According to PET-OMAD-S+D3(BJ) (machine-learned potential), LN-type zinc tin trioxide (ε_biax = +3% in the (11-20) plane, all other strains zero) has a strain energy Es of 23.50 meV atom⁻¹ and an average in-plane stress (tensile positive) of 10.53 GPa.
According to PBEsol, SnGe4SSe4 (space group R3m) ([0001] axis strained by -3%, remaining dimensions unchanged) (remark: doubtful: it relaxed to a cell whose proportions differ from the given one's by over 8%) has a strain energy Es of 3.998 meV atom⁻¹ and a uniaxial stress σ (positive in tension) of -2.021 GPa.
According to HSE12s, NbCoGa2 (space group P4/mmm) ([100] axis strained by -3%, remaining dimensions unchanged) (remark: doubtful) has a strain energy Es of 7.526 meV atom⁻¹ and a uniaxial stress σ (positive in tension) of -4.673 GPa.
According to PBEsol, ScInSi2O7 (space group Imma) (under biaxial strain of -3% in the (001) plane) has a strain energy Es of 30.47 meV atom⁻¹ and an average in-plane stress (tensile positive) of -17.71 GPa.
According to rVV10, As2Se3 (space group C2/m) (-1% uniaxial strain along [010]) has a strain energy Es of 0.621 meV atom⁻¹ and a uniaxial stress σ (positive in tension) of -0.797 GPa.
According to LDA, Ag2B2SeTe3 (space group C2) (under biaxial strain of +1.5% in the (001) plane) has a strain energy Es of 2.805 meV atom⁻¹ and an average in-plane stress (tensile positive) of 1.332 GPa.
According to PET-OMat-S (machine-learned potential), RuPtCoAl3 (space group P4mm) (ε_biax = +3% in the (001) plane, all other strains zero) has a strain energy Es of 28.88 meV atom⁻¹ and an average in-plane stress (tensile positive) of 10.90 GPa.
According to PET-OMat-S (machine-learned potential), Fe6BSi2 (space group P-62m) (under biaxial strain of -1.5% in the (0001) plane) has a strain energy Es of 4.552 meV atom⁻¹ and an average in-plane stress (tensile positive) of -4.336 GPa.